* Ba2TeBr2F (Ibam): r2SCAN+rVV10 calculated SOC-corrected band gap 0.00 eV